DFT results

NaSb(BO3)2 in #148 was studied in r²SCAN, where its density equals 4.07 g/cm3 and its energy above the convex hull of competing phases equals -26 meV atom⁻¹.